Within r²SCAN+rVV10, Hg2SnSe4 (I-4) is found to have a percent change of axes for 1 percent of volume (a) of 0.26 and a percent change of axes for 1 percent of volume (c) of 0.47.
YCoNi3Sn6 (Cm) was studied in HSE06 hybrid DFT, where its calculated band gap equals 0.0 eV.